| Crystal | Space group | System | experiment | Functional | Remark | Result |
|---|---|---|---|---|---|---|
| ammonium heptafluoroprotactinate(V) | P21/c | (100) surface plane, outermost layer half a layer of H2F2, subsurface H, from the bulk band edges | - | HSE06 | - | surface electron affinity 3.19 eV |
| SrAl2O4 | P63 | - | - | r2SCAN | signs depend on the cell's orientation | SHG coefficient d33 -0.13 pm/V; SHG coefficient d31 0.02 pm/V |
| cubic BaS(100)/rhombohedral RbLaSe2(10-14) | - | - | - | r2SCAN+rVV10 with HSE06 band edges | - | valence band offset of BaS with respect to RbLaSe2 -0.512 eV; conduction band offset of BaS with respect to RbLaSe2 -0.317 eV |
| Cu4Ca2GeSi | P-3m1 | - | - | HSE06 | - | calculated energy band gap 0.00 eV |
| Ti2CrF9 | C2 | - | - | r2SCAN+U | - | number of electrons in occupied 3d states per Cr atom 3.8; barycentre of the filled part of the Cr 3d band referenced to the valence band edge E_v -4.34 eV; number of electrons in occupied 3d states per Ti atom 1.9; barycentre of the filled part of the Ti 3d band referenced to the valence band edge E_v -3.70 eV; number of electrons in occupied 2p states per F atom 5.6; barycentre of the filled part of the F 2p band referenced to the valence band edge E_v -5.92 eV |
| hexagonal tungstic oxide | P6/mmm | - | WO3 (P21/c): electron mass = 0.9 m_e (298 K, approximate value) | HSE06 | - | conduction-band effective mass 0.28 m₀ |
| CoPd7 | Fm-3m | - | - | r2SCAN | without LO-TO splitting | highest phonon wavenumber at q = 0 (without LO–TO splitting) 239 cm^-1 |
| gamma-CsPbI3 | Pnma | +1% biaxial strain in the (001) plane | - | DD-RSH-CAM | - | calculated energy band gap 3.80 eV |